Calculated properties

* bilayer SnSb2Te4: r²SCAN+rVV10 normal stiffness 31.3 GPa/nm, shear stiffness 17.1 GPa/nm, van der Waals gap (nucleus to nucleus) 2.932 Å
* bilayer HfSe3: r²SCAN+rVV10 normal stiffness 58.7 GPa/nm, shear stiffness 16.0 GPa/nm, van der Waals gap (nucleus to nucleus) 3.198 Å